First-principles data

Calculations on CuZnAs$_2$O$_7$ (P2$_1$/c) with r2SCAN+U yield a unit cell volume (Z = 4) of 531.1 Å³.
With DFT (LDA), we obtain for Sr$_2$AgZn (P4/mmm) a unit cell volume of 106.9 Å³, a number of atoms in the cell of 4 and a volume per atom of 26.71 Å³.
With r2SCAN+U, we obtain for Zn2FeScO5 (P63/mmc) a unit cell volume (Z = 2) of 208.4 Å³ and a volume per atom of 11.58 Å³.
With DFT (r2SCAN), we obtain for HfZrSe$_4$ (Pmmn) a volume of the unit cell of 286.6 Å³ and a number of formula units Z of 2.
With PBE+D3(BJ), we obtain for WMoS3Te (P3m1) a volume of the unit cell of 113.3 Å³ and a number of atoms in the cell of 6.
With DFT (r2SCAN), we obtain for CaCo$_2$BP (I4mm) a unit-cell volume of 134.4 Å³ and a number of atoms in the cell of 10.
Calculations on hcp copper with MEAM (force field) yield a volume of the conventional unit cell (2 atoms) of 23.61 Å³.
With r2SCAN+D3(BJ), we obtain for HfTiSi (R3m) a unit cell volume (hexagonal axes) of 168.7 Å³ and a number of formula units Z of 3.
With r2SCAN+rVV10, we obtain for BaYThSnNS (P4/nmm) a volume of the conventional unit cell of 324.6 Å³, a number of atoms in the cell of 12 and a volume per atom of 27.05 Å³.
Calculations on Hf$_2$RuZn (P4/mmm) with DFT (r2SCAN) yield a unit cell volume (4 atoms) of 69.36 Å³ and a volume per atom of 17.34 Å³.
Calculations on Hf$_2$CuAs$_4$ (P$\bar{4}$m2) with PET-MAD-S 1.6 (machine-learned potential) yield a unit-cell volume of 128.1 Å³ and a number of atoms in the cell of 7.
Calculations on HfZr2N3 (I4/mmm) with DFT (PBEsol) yield a unit-cell volume (12 atoms) of 139.8 Å³.
Calculations on CaY2TiP4 (P2/m) with MACE-MPA-0 (machine-learned potential) yield a unit cell volume (8 atoms) of 168.7 Å³.
With r2SCAN+D4, we obtain for L12 ErPt$_3$ a unit-cell volume of 66.68 Å³ and a number of atoms in the cell of 4.
With DFT (r2SCAN), we obtain for Sr$_4$TlSn$_3$ (Pmm2) a unit cell volume of 282.0 Å³, a number of formula units Z of 1 and a volume per atom of 35.25 Å³.
With DFT (PBEsol), we obtain for NbSiC$_2$ (P3m1) a unit cell volume (16 atoms) of 193.6 Å³.
Calculations on GeSi$_2$C$_2$Sn (P3m1) with PET-OMat-S (machine-learned potential) yield a conventional cell volume of 95.05 Å³ and a number of atoms in the cell of 6.
With DFT (r2SCAN), we obtain for Mn15Ni16Ru (Fm-3m) a cell volume V (128 atoms) of 1587 Å³ and a volume per atom of 12.40 Å³.
Calculations on KBa$_3$Hf$_2$Nb$_2$O$_{12}$ (P4/mmm) with r2SCAN+rVV10 yield a volume of the conventional unit cell of 276.8 Å³, a number of atoms in the cell of 20 and a volume per atom of 13.84 Å³.
With DFT (r2SCAN), we obtain for rocksalt tantalum(IV) carbide a unit-cell volume of 88.88 Å³, a number of atoms in the cell of 8 and a volume per atom of 11.11 Å³.
With hybrid DFT (HSE06), we obtain for AgCl6Cs2Ir (Fm-3m) a cell volume (40 atoms) of 1094 Å³.
With r2SCAN+rVV10, we obtain for CdAlGeAs$_3$ (I$\bar{4}$) a unit cell volume (Z = 8) of 1157 Å³ and a volume per atom of 24.11 Å³.
With PET-MAD-S 1.6 (machine-learned potential), we obtain for Ag$_2$CuBi$_3$ (P3m1) (remark: doubtful: it relaxed to a cell whose proportions differ from the given one's by over 8%) a cell volume of 147.3 Å³ and a number of formula units Z of 1.
Calculations on KScCuO$_3$ (Imm2) with DFT (PBE) yield a unit cell volume (12 atoms) of 154.3 Å³ and a volume per atom of 12.86 Å³.